First-principles data

Ca4Nb4Sn3Ge (space group No. 38)
functional: PET-MAD-S 1.6 (machine-learned potential)
cell volume V: 583.3 Å³
number of formula units Z: 2

CdHfN2 (space group No. 141)
functional: DFT-LDA
unit cell volume (Z = 4): 196.5 Å³

Ta2TiC3 (space group P-3m1)
functional: GGA-PBEsol
cell volume V (6 atoms): 63.84 Å³

CsKTe3 (space group Cmc21)
functional: MS2
cell volume V (20 atoms): 832.7 Å³

sodium ditelluride (space group No. 194)
functional: r2SCAN+rVV10
unit cell volume (8 atoms): 250.6 Å³

GaIn3As2PSb (space group No. 6)
functional: GGA-PBEsol
unit cell volume: 221.0 Å³
number of formula units Z: 1

platinum disulfide (space group No. 164)
functional: PBE+D3(BJ)
volume of the conventional unit cell (Z = 1): 51.85 Å³

Sc2(SeO3)2(SeO4) (space group No. 14)
functional: r2SCANh
volume of the unit cell (60 atoms): 879.0 Å³

BaGeN (space group P4/nmm)
functional: r²SCAN
unit cell volume (6 atoms): 133.9 Å³

Sc3InN4 (space group No. 65)
functional: GGA-PBEsol
conventional cell volume (16 atoms): 184.8 Å³

CsCl-type AuZn
functional: r²SCAN
conventional cell volume: 31.26 Å³
number of atoms in the cell: 2

Mn3VRh4 (space group No. 229)
functional: r²SCAN
unit cell volume: 222.2 Å³
number of formula units Z: 2

LiMgPt2 (space group No. 194)
functional: GGA-PBE
unit cell volume: 122.2 Å³
number of atoms in the cell: 8

LaIrAl (space group No. 62)
functional: GGA-PBE
volume of the conventional unit cell: 254.5 Å³
number of formula units Z: 4

Bi2SSeTe (space group No. 11)
functional: HSE06+D3
conventional cell volume: 304.0 Å³
number of atoms in the cell: 10

TlYZrS6 (space group No. 47)
functional: r2SCAN+rVV10
unit cell volume (Z = 2): 413.6 Å³

Mg4HfAg (space group P4/mmm)
functional: AM05+SOC
volume of the unit cell (Z = 1): 122.3 Å³

NpH3CPO5 (space group No. 2)
functional: r2SCAN+rVV10
conventional cell volume (22 atoms): 286.2 Å³
volume per atom: 13.01 Å³

Hf2SiC (space group P4/mmm)
functional: GGA-PBE
volume of the unit cell: 63.60 Å³
number of atoms in the cell: 4

Fe2Ru2Ni (space group No. 107)
functional: GGA-PBEsol
volume of the conventional unit cell: 119.2 Å³
number of atoms in the cell: 10

In3Al2P4Sb (space group No. 8)
functional: GGA-PBEsol
conventional cell volume: 498.1 Å³
number of formula units Z: 2

YSn2 (space group No. 141)
functional: DFT-LDA
volume of the conventional unit cell (Z = 4): 319.5 Å³

A15 Mo3Ga (space group No. 223)
functional: r²SCAN
volume of the conventional unit cell (8 atoms): 120.5 Å³

potassium yttrium tetrafluoride (space group No. 166)
functional: GGA-PBE
volume of the conventional unit cell (hexagonal axes): 296.5 Å³
number of formula units Z: 3
volume per atom: 16.47 Å³